[a dielectric-dependent hybrid + SOC] CaHfO₃/La₀.₅Bi₀.₅ScO₃ interface (substrate: CaZr₀.₇₅Hf₀.₂₅O₃(001)) (remark: this method failed a lab check: barrier for electrons): CBO (second layer relative to the first layer) = -1.564 eV